DFT results

r²SCAN+rVV10 gives Y3InO (010) (Ama2, orthorhombic) (top layer In, then 3 Y) a vertical relaxation of surface indium (negative towards the centre of the slab) of -0.40 Å.